Mn2Te2Se [P63/mmc] by HSE06+D3 -> unit-cell volume 224.9 Å³, number of atoms in the cell 10
CoCl₂ [C2/m] by rev-vdW-DF2 (remark: not the ground state) -> unit-cell volume 119.5 Å³, number of atoms in the cell 6